Computed values

Q: What does DFT (r2SCAN) give for BaZn3F9 in P6/mmm?
A: The magnetic moment is 0.7 μB/formula unit.

Q: What does r2SCAN+rVV10 give for rubidium iodide (RbI) in Cmcm?
A: The magnetic moment is 0.00 μB/formula unit.

Q: What does DFT (r2SCAN) give for La4Au3Ge in Pmm2 (remark: the magnetic order is undecided)?
A: The magnetic moment is 0.29 μB/formula unit.

Q: What does DFT (r2SCAN) give for Co4Ge5 in C2/m?
A: The magnetic moment is 0.00 μB/formula unit.

Q: What does DFT (PBE) give for Th2O(AsO4)2 in C2/m?
A: The magnetic moment is 0.00 μB/formula unit.

Q: What does hybrid DFT (HSE06) give for Ag4Sb2O5 in Pnna?
A: The magnetic moment is 0.00 μB/formula unit.

Task: estimate the DFT (PBE) result for RbNa2HSe2 in I4mm.
Answer: magnetic moment 0.00 μB/formula unit

Q: What does HSEsol give for Li3BaMg2Sb3 in P-4m2?
A: The magnetic moment is 0.00 μB/formula unit.

Task: estimate the DFT (PBEsol) result for RuAgCu2 in I-4m2 (remark: another spin order may be lower).
Answer: magnetic moment 0.81 μB/formula unit

Task: estimate the DFT (r2SCAN) result for FeLiOS in P4/nmm (remark: not the ground state).
Answer: magnetic moment 4.99 μB/formula unit

Q: What does r2SCAN+rVV10 give for C2ON2 in Cmcm?
A: The magnetic moment is 0.00 μB/formula unit.

Task: estimate the DFT (PBEsol) result for PrMn2Si2 in I4/mmm (remark: other calculations of this phase find no net moment).
Answer: magnetic moment 5.07 μB/formula unit

Q: What does DFT (r2SCAN) give for Li3In2 in R-3m?
A: The magnetic moment is 0.00 μB/formula unit.

Q: What does r2SCAN+rVV10 give for Ga4TeSe3 in P6_3mc?
A: The magnetic moment is 0.00 μB/formula unit.

Task: estimate the MS2 result for SrCaPbFeO6 in F-43m (remark: another spin order may be lower).
Answer: magnetic moment 3.37 μB/formula unit

Q: What does r2SCANh give for ZrBe8Sn7As16 in I-4?
A: The magnetic moment is 0.00 μB/formula unit.

Task: estimate the DFT (r2SCAN) result for AcNiH4 in P2_1/m.
Answer: magnetic moment 0.00 μB/formula unit

Task: estimate the DFT (r2SCAN) result for TiGeSi in Cmcm.
Answer: magnetic moment 0.00 μB/formula unit

Q: What does DFT (r2SCAN) give for TiFePt14 in P4/mmm?
A: The magnetic moment is 5.57 μB/formula unit.

Q: What does r2SCAN+U give for MnTi3O8 in Cmmm?
A: The magnetic moment is 0.00 μB/formula unit.

Q: What does DFT (r2SCAN) give for Cu2ZnSiTe3S in P1?
A: The magnetic moment is 0.00 μB/formula unit.

Task: estimate the hybrid DFT (HSE06) result for MgZn2BeO4 in I-42m.
Answer: magnetic moment 0.00 μB/formula unit

Q: What does DFT (PBE) give for Cu2Co2N in P4/mmm (remark: another spin order may be lower)?
A: The magnetic moment is 2.92 μB/formula unit.

Q: What does DFT (r2SCAN) give for Ti2CuAl5 in Pbam?
A: The magnetic moment is 0.00 μB/formula unit.

Task: estimate the DFT (PBEsol) result for TiMnAg6 in P4/mmm (remark: another spin order may be lower).
Answer: magnetic moment 6.12 μB/formula unit

Q: What does r2SCAN+rVV10 give for LiSn4Se5 in C2/m?
A: The magnetic moment is 0.00 μB/formula unit.

Q: What does DFT (PBE) give for Ti2NiAs in Pmn2_1?
A: The magnetic moment is 0.00 μB/formula unit.

Q: What does hybrid DFT (HSE06) give for ErCuO2 in R-3m (remark: 4f moments left out)?
A: The magnetic moment is 0.00 μB/formula unit.

Task: estimate the r2SCAN+SOC result for FeCo2Ir2ZnGa2 in P4mm (remark: another spin order may be lower).
Answer: magnetic moment 5.20 μB/formula unit

Q: What does rev-vdW-DF2 give for silver(I) chloride (AgCl) in P6_3/mmc?
A: The magnetic moment is 0.00 μB/formula unit.

Q: What does r2SCAN+rVV10 give for Mo5Sb4 in I4/m?
A: The magnetic moment is 0.00 μB/formula unit.

Q: What does DFT (r2SCAN) give for NbAsO4 in P2_1/c?
A: The magnetic moment is 0.00 μB/formula unit.